{"formula": "L12 ZrAl3", "xc": "PET-MAD-S 1.6 (machine-learned potential)", "unit-cell volume (Z = 1) [Å³]": 68.71}
{"formula": "MgAg5Zn4", "sg": "P4/mmm", "xc": "r2SCAN meta-GGA", "unit-cell volume [Å³]": 159.9, "number of atoms in the cell": 10}
{"formula": "ErP", "sg": "Fm-3m", "xc": "DFT (PBEsol)", "remark": "not the ground state", "unit-cell volume [Å³]": 171.4, "number of atoms in the cell": 8, "volume per atom [Å³]": 21.42}
{"formula": "Sn2NbO4", "sg": "P4_2/m", "xc": "r2SCAN meta-GGA", "unit-cell volume [Å³]": 455.8, "number of atoms in the cell": 28}
{"formula": "arsenopyrite-type RhP2", "xc": "rSCAN", "unit-cell volume [Å³]": 182.4, "number of formula units Z": 4}
{"formula": "ZrSi3O8", "sg": "C2/m", "xc": "rigid-ion Morse (force field)", "unit-cell volume (Z = 2) [Å³]": 224.7}
{"formula": "CsSrPSe2S2", "sg": "Pnma", "xc": "r²SCAN+rVV10", "unit-cell volume (28 atoms) [Å³]": 834.4, "volume per atom [Å³]": 29.80}
{"formula": "CuAl2Se4", "sg": "I-42m", "xc": "DFT (PBEsol)", "unit-cell volume [Å³]": 316.5, "number of atoms in the cell": 14, "volume per atom [Å³]": 22.61}
{"formula": "ZnIn4N4S", "sg": "R3m", "xc": "DFT (PBEsol)", "unit-cell volume (hexagonal axes, 30 atoms) [Å³]": 484.4}
{"formula": "MgBe2N2", "sg": "P-3m1", "xc": "r2SCAN meta-GGA", "unit-cell volume [Å³]": 37.85, "number of atoms in the cell": 5}
{"formula": "Ba3Au3In6Si2Ge", "sg": "Fmm2", "xc": "DFT (PBEsol)", "unit-cell volume [Å³]": 1482, "number of formula units Z": 4}
{"formula": "TiAs2Se5", "sg": "C2", "xc": "vdW-DF-cx", "unit-cell volume [Å³]": 376.3, "number of atoms in the cell": 16}